Simulation summary

formula	space group	theory	result
Hf2CN	R-3m	PET-MAD-S 1.6 (machine-learned potential)	volume of the unit cell (hexagonal axes, 12 atoms) 145.1 Å³; volume per atom 12.09 Å³
RhW7Se16 (rhodium tungsten selenide)	Amm2	r2SCAN+rVV10	volume of the unit cell 997.0 Å³; number of atoms in the cell 48
KIn2As2 (potassium indium arsenide)	R-3m	vdW-DF3-opt2	volume of the unit cell (hexagonal axes, 15 atoms) 449.7 Å³; volume per atom 29.98 Å³
Ti6NiAs2 (titanium nickel arsenide)	P-62m	PBEsol	volume of the unit cell (9 atoms) 136.4 Å³; volume per atom 15.16 Å³
AlSrGeH	P3m1	r2SCAN+rVV10	volume of the unit cell (Z = 1) 76.72 Å³
Na4Sb2O5	Cm	PBEsol	volume of the unit cell 327.6 Å³; number of formula units Z 2; volume per atom 14.89 Å³
intermetallic Hf2Rh	P-3m1	r2SCAN	volume of the unit cell 110.7 Å³; number of formula units Z 2
intermetallic Ru2AlGa	P4/mmm	HSE12	volume of the unit cell (4 atoms) 52.73 Å³
NaFeO2 (sodium iron oxide)	Pna21	PBE+D3	volume of the unit cell 215.4 Å³; number of formula units Z 4; volume per atom 13.46 Å³
In	Im-3m	PBE	volume of the unit cell 55.26 Å³; number of atoms in the cell 2
monoclinic WZnO4	-	PBE	volume of the unit cell (12 atoms) 136.8 Å³; volume per atom 11.40 Å³
Sn2ZrSe6 (tin zirconium selenide)	R-3	HSE06+D3(BJ)	volume of the unit cell (hexagonal axes, Z = 3) 668.3 Å³